Formula & Space group & System & Theory & Electron band mass [m_0] \\
\hline
LiLaBiH & P4/nmm & - & DFT (r2SCAN) & 0.48 \\
Hf2Ti2SnS10 & C2/m & two-dimensional crystal, 1 monolayer & r²SCAN+D3(BJ) & 0.54 \\